First-principles data

compound & space group & theory & result \\
\hline
post-perovskite CaO$_3$Pt & - & DFT-r2SCAN & conventional cell volume (Z = 4) 228.4 Å³ \\
anatase-type O$_2$Sn & I4$_1$/amd & DFT-PBEsol & volume of the unit cell 164.1 Å³; number of formula units Z 4; volume per atom 13.68 Å³ \\